| formula | symmetry | method | permittivity at 633 nm (ε1) | permittivity at 633 nm (ε2) |
|---|---|---|---|---|
| Y5RuZn4 | P4/mmm | DFT (r2SCAN) | 1.1 | 18 |